Simulation summary

molybdite (molybdic oxide)
functional: r2SCAN
net magnetic moment per formula unit: 0.00 μB